Simulation summary

- AuAg3Pd4 in I4/mmm: r²SCAN worst-axis resistivity scaling figure of merit ρ0 × λ 11.8 ×10⁻¹⁶ Ω m²
- InPd7Si2 in I4/mmm: r²SCAN worst-axis resistivity scaling figure of merit ρ0 × λ 17.0 ×10⁻¹⁶ Ω m²
- Ga8CoTb2 in P4/mmm: r²SCAN worst-axis resistivity scaling figure of merit ρ0 × λ 29.8 ×10⁻¹⁶ Ω m²
- Y4GeSb2Te in P2/m: r2SCAN+rVV10 worst-axis resistivity scaling figure of merit ρ0 × λ 76.9 ×10⁻¹⁶ Ω m²